DFT results

Compound, Space group, System, Theory, Remark, CBM effective mass [m_e]
BaMgPH, P6₃mc, -, r²SCAN, -, 0.42
C₁₄H₁₄N₄O₆, P1̄, pressure: 4.5 GPa, GLLB-SC, -, 2.87
Cs2PbCuF6, Fm-3m, -, r²SCAN, -, 1.60
Cu₂TiS₃, Cmc2₁, -, r²SCAN, -, 1.10
LiLa2CuO2S2, P-4m2, -, r²SCAN, -, 0.76
TlAgBaF₆, P312, -, r²SCAN, -, 0.77
Na₂MgCl₂Br₂, Cmmm, -, vdW-DF2, -, 0.35
Na₁₀Be₄Si₄O₁₇, P4̄3m, -, r²SCAN, -, 0.49
Cu2ZnSnS4, I-4, at 8 GPa, HSE, -, 0.20
TlLaBr, P3̄m1, -, r2SCAN+rVV10, -, 0.73
CoMn2O6, C2/m, -, r2SCAN+U+rVV10, -, 1.20
Ni₅Sb(PO₄)₆, R3, -, r2SCAN+U, -, 6.20
NiIrSe₆, P1̄, -, r²SCAN, -, 2.10
orthorhombic Sr2Si, Pnma, -, r²SCAN, -, 0.29
Ge₂PN₃, P2₁, -, TASK, -, 0.57
Na₂Ca₂ReO₆, C2/m, -, r²SCAN, -, 5.10
ordered Sc₂Mo₀.₅W₀.₅N₄, F222, -, r2SCAN+SOC, -, 0.41
FrLuS₂, P6₃/mmc, -, HSE12, -, 0.42
CsVMoO₆, P3, -, r²SCAN, -, 3.20
ordered Ba₁.₅Ca₁.₅MoN₄, P2₁2₁2₁, -, r²SCAN, -, 1.50
BaGeS₃, P2₁/c, -, r2SCAN+rVV10, -, 0.73
C₃₂H₂₈N₂O₆S₂, P1̄, -, r2SCAN+rVV10, -, 5.90
Sm6WO12, R-3, -, r²SCAN, -, 9.00
cesium zirconium chloride, Fm3̄m, -, r2SCAN+rVV10, -, 2.60
Ge₃SeTe₂, P3m1, -, r²SCAN, -, 0.23
RbTl₂CrBr₆, R3̄, -, r2SCAN+U+rVV10, -, 2.60
WHBr₆, P1̄, -, r2SCAN+U+rVV10, -, 2.60
Ba₂FeSbO₆, Fm3̄m, -, r2SCAN+U, -, 1.40
Cs₄Rb₂ZnCoO₅, Cm, -, r2SCAN+U, -, 0.45
Y2O3, Pbca, -, r²SCAN, -, 2.00
CsRb₂Ag₃P₂, R3̄m, -, r2SCAN+rVV10, -, 0.36
TiSnPtS₆, Cm, -, r2SCAN+SOC, doubtful, 1.50